DFT results

We ran band alignment in G0W0 (on r2SCAN's bands) on the (10-10) surface plane of Rb2Si4O9 (#176) and found that its E_vac − E_VBM (G0W0, lowest-energy surface) is 8.16 eV and its G0W0 electron affinity of the most stable surface is -0.19 eV.

When the sodium vanadium fluoride Na2V3F8 (#12) is calculated with HSE06, the size of the largest magnetic moment inside any vanadium atomic sphere is 2.27 μ_B.

When the La-Cu-Bi compound La5CuBi3 (#193) is calculated with r2SCAN+rVV10, the phonon free energy Fph(50 K) is 14 meV per atom, the phonon free energy Fph(100 K) is 5 meV per atom, the phonon free energy Fph(200 K) is -29 meV per atom, the phonon free energy Fph(298 K) is -74 meV per atom, the phonon free energy Fph(600 K) is -259 meV per atom and the phonon free energy Fph(1000 K) is -564 meV per atom.

When magnesium aluminate (#62) is calculated with r2SCAN, the E_above_hull is 83 meV per atom, the cohesive energy per atom is 6.07 eV per atom and the calculated density is 3.52 g/cm^3. Experiment gives MgAl2O4 (Fd-3m) a cohesive energy of 6.101 eV per atom. Experiment gives MgAl2O4 (spinel, Fd-3m) a density of 3.58 g/cm³ (transparent ceramic).

We ran r2SCAN shifted to the HSE06 gap on Ag2AlGeS4 (#82) and found that its calculated absorption onset energy minus bandgap is 0.24 eV, its absorption threshold for vertical transitions at α = 10 μm⁻¹ is 0.85 eV, its coefficient of direct absorption for 589 nm light is 3.9 per μm and its ideal solar conversion efficiency of a 0.5 micron thick PV cell without phonon-assisted absorption is 6.9 %.

When the (101) surface plane of Sr-Ca-Mg compound Sr4Ca3Mg (#123) (terminated by Ca over Sr and Mg) is calculated with r2SCAN, the work function is 2.79 eV.

We ran diffusion Monte Carlo on cohesion (with LDA's fixed nodes, against r2SCAN+rVV10) on fluoranil (#14) and found that its DMC correction to the cohesive energy is -0.12 eV per atom.

We ran r2SCAN on the La-Pt-Zn compound La3Pt3Zn (#63) and found that its intensity reflection coefficient at 450 nm is 41 %, its intensity reflection coefficient at 550 nm is 55 %, its intensity reflection coefficient at 633 nm is 60 % and its intensity reflection coefficient at 650 nm is 60 %.

When Ni2CoTe3 (P21/m) is calculated with HSE06, the calculated band gap Eg is 0.00 eV.

We ran r2SCAN+rVV10 on Cs2Ag2PuSe4 (C2/m) and found that its E_above_hull is 0.0 meV per atom, its cohesive energy per atom is 3.68 eV per atom, its calculated density is 6.52 g/cm^3 and its heat of formation with spin-orbit effects included is -1.193 eV per atom.

When Sc6OsTe2 (P-62m) is calculated with r2SCAN, the ratio of absorption cross-section to particle volume for a small sphere suspended in water at wavelengths of 400 to 700 nm is 18 μm²/μm³ and the ratio of absorption cross-section to particle volume for a small sphere suspended in water at wavelengths of 700 to 1350 nm is 5.7 μm²/μm³.

We ran r2SCAN on P4ON6 (#58) and found that its wavenumber shift per unit pressure of the highest-lying mode is 4.7 cm-1/GPa, its γi of the highest-frequency mode is 0.52, its lowest mode gamma of vibrations at 50 cm-1 or higher is -8.7 and its bulk modulus (K) is 159 GPa.

When the Ba-Pd-Ag compound BaPd3Ag2 (#191) is calculated with r2SCAN, the mean atomic volume is 20.4 Å³ per atom.

We ran r2SCAN+rVV10 on Zr23.5Hf15O30.8N30.8 glass (remark: a learned potential made the glass) and found that its constant-volume specific heat (harmonic approximation, 100 K) is 0.135 J/(g K), its constant-volume specific heat (harmonic approximation, 150 K) is 0.204 J/(g K), its constant-volume specific heat (harmonic approximation, 200 K) is 0.259 J/(g K), its constant-volume specific heat (harmonic approximation, 250 K) is 0.299 J/(g K), its constant-volume specific heat (harmonic approximation, 300 K) is 0.329 J/(g K) and its constant-volume specific heat (harmonic approximation, 400 K) is 0.367 J/(g K).

We ran Boltzmann equation in the hybrid HSE06 on DyTaO4 (P2/c) and found that its κC/(κP + κC) at 300 K (phonon BTE, HSE06) is 5.30 %, its HSE06 anisotropy ratio (max/min) of the lattice thermal conductivity at 300 K is 1.9, its κL along the lowest-κL direction (HSE06, 300 K) is 4.04 W/(m K), its mean relative phonon linewidth at 300 K (HSE06) is 2.0 % and its direction-averaged lattice thermal conductivity κ_lat at 300 K from the HSE06 phonon BTE is 6.05 W/(m K).

We ran r2SCAN on Th4P3S (#166) and found that its imaginary part of the dielectric constant due to interband transitions at 3 eV is 3.9 and its imaginary part of the dielectric constant due to interband transitions at 5 eV is 10.

We ran r2SCAN+rVV10 with HSE06 band edges on a VB(001) contact to ZnCN2(110) (remark: this method failed a lab check: a barrier's change between two metals on one substrate) and found that its electron Schottky barrier is 2.57 eV and its hole Schottky barrier is 2.35 eV.

We ran r2SCAN+rVV10 on AgIn3Sb2Te2 (#115) (for T = 300 K) and found that its κL along a is 3.0 W/(m K), its lattice thermal conductivity along the b axis is 3.0 W/(m K) and its lattice part of the thermal conductivity along c is 1.8 W/(m K).

When the Mg-Pd-Au compound Mg4Pd3Au2 (#12) is calculated with r2SCAN, the formation enthalpy is -0.60 eV per atom.

We ran r2SCAN on the calcium zirconium arsenide CaZrAs2 (#166) and found that its calculated density is 5.05 g/cm^3, its energy relative to competing phases is -97 meV per atom, its cohesive energy per atom is 4.79 eV per atom and its DOS at EF is 0.12 per eV per atom.

When CdP2(100) with an IrGe(001) overlayer is calculated with r2SCAN+rVV10, the shortest nearest-neighbour distance across the interface is 2.38 Å and the dipole potential step across the interface is 0.80 eV.

When p-type transport in magnesium indium gallium selenide MgInGaSe4 (#82) is calculated with r2SCAN with spin–orbit coupling, the highest power factor normalised by the relaxation time at 300 K is 12 ×10¹⁰ W/(m K² s), the highest power factor normalised by the relaxation time at 600 K is 30 ×10¹⁰ W/(m K² s) and the highest power factor normalised by the relaxation time at 900 K is 41 ×10¹⁰ W/(m K² s).

When the sodium lead plutonium bromide NaPb2PuBr8 (#2) is calculated with r2SCAN+rVV10, the formation enthalpy is -1.43 eV per atom.

We ran r2SCAN on uranium tetraboride (#127) and found that its largest sphere-integrated spin magnetisation is 1.85 μ_B and its energy of the lowest competing magnetic order relative to the lowest altermagnetic order is -111 meV per magnetic atom.